Computed values

Within r²SCAN, Sc2CoGe2 in C2/m is found to have an average interband ε2 from 800 to 2500 nm of 29.7, a mean absorption cross section per unit volume of a small sphere in water at wavelengths from 700 to 1350 nm of 5.7 μm² per μm³ and a mean absorption cross section per unit volume of a small sphere in water at wavelengths from 400 to 700 nm of 14.5 μm² per μm³.
Within r²SCAN, MgTi3N4 in Pm-3m is found to have a vF (rms) of 6.90 10⁵ m/s, an unscreened plasma frequency along a of 5.61 eV, a Drude plasma frequency for E ∥ b of 5.61 eV and a plasma frequency ωp along c of 5.61 eV.
Within PET-OMAD-S (machine-learned potential), the Sc-Pd-Al compound Sc₃Pd₂Al₄ in No. 174 is found to have a mean atomic volume of 17.6 Å³ per atom.
Within HSE06, barium tungsten fluoride (BaWF₅) in No. 15 is found to have a maximum absolute local magnetic moment on W (atomic-sphere integration) of 1.46 μB.
Within GGA-PBEsol, the Hf-Zr-Pt-Ni compound HfZrPt₄Ni₂ in No. 139 is found to have a speed of sound (longitudinal, polycrystalline) of 4.856 km/s, a transverse acoustic velocity vT in polycrystalline form of 2.624 km/s and an elastic Debye temperature θD of 354.5 K.
Within LDA, GeLi₂S₄Sn in No. 8 (-1.5% biaxial strain in the (100) plane) is found to have a conduction-band effective mass of 0.44 mₑ.
Substitutional Cl on the O site (Cl(O)) in F₂₂O₂SrZr₆ in No. 186 (site 2b at 1/3 2/3 0.35) was studied in r2SCAN with HSE06 band edges (remark: The perfect crystal gains by a distortion that a defect or a carrier set off in another calculation, so it is probably unstable at 0 K, and these numbers are for the undistorted form), where its E_ZPL (hole capture, initial charge 0) equals 5.49 eV, its structural relaxation energy after a defect of charge 0 captures a hole equals 1.49 eV, its average phonon energy for hole capture in charge state 0 equals 55 meV, its lower-bound Huang-Rhys factor for capture of a hole by the defect with charge 0 equals 26.9, its classical nonradiative hole-trapping barrier (defect charge 0 before capture) equals 2.69 eV and its luminescence band maximum for radiative capture of a hole by the defect with charge 0 equals 4.00 eV.
Within r²SCAN, the Sr-Zn-Sn compound SrZnSn₂ in No. 11 is found to have a lightness in the CIE L*a*b* color space of 75, an a* value of 2, a b* coordinate in CIELAB colour space of -5 and a C* (CIELAB color) of 5.
hafnium tantalum silicide (HfTa₂Si₂) in No. 127 was studied in MACE-MPA-0 (machine-learned potential), where its bulk modulus K equals 184 GPa.
cesium lutetium nickel oxide (CsLuNiO₃) in No. 63 was studied in r2SCAN+U, where its energy above the convex hull equals 78 meV atom⁻¹ and its mass density equals 6.57 g/cm³.
Within GGA-PBEsol, K2Li2TiS4 in C222 is found to have a lowest optical-branch frequency at the BZ center (negative for an imaginary mode) of 28.39 cm-1, a mean clamped-ion dielectric constant of 3.942 and a long-wavelength index of refraction (isotropic average) of 1.985.
Within GGA-PBEsol, chromium gold telluride (CrAuTe₄) in No. 10 (remark: not the ground state) is found to have a net spin moment of 0.46 μ_B/atom.